Compound  Symmetry  Functional  Remark  Total spin moment per formula unit [μB]
B2 NiMn  -  WC  -  4.30
ScRh2Zn3  P-3m1  DFT (r2SCAN)  -  0.00
SrMn₄O₈  C2/m, monoclinic  DFT (r2SCAN)  -  0.00
LuCuHgSe₃  R3m, rhombohedral  DFT-PBE  -  0.00
CaCoNiBi₂  I-4m2, tetragonal  AM05  another spin order may be lower  0.93
FePd₄  P4/mmm, tetragonal  DFT (r2SCAN)  -  4.68
FeGeOS  P4/nmm, tetragonal  hybrid DFT (HSE06)  another spin order may be lower  4.00
Pd₂VMo₂Se₁₀  P-3m1, trigonal  hybrid DFT (HSE06)  another spin order may be lower  1.14
NiTi4S8  C2/m  DFT (r2SCAN)  -  0.00
Cs2NaSmCl6  Fm-3m  WC  other calculations of this phase find no net moment  5.0
LiCo₂O₄  I4₁/amd, tetragonal  hybrid DFT (HSE06)  -  1.00
Sr2CrSO6  I4/m  PBE+U  another spin order may be lower  4.0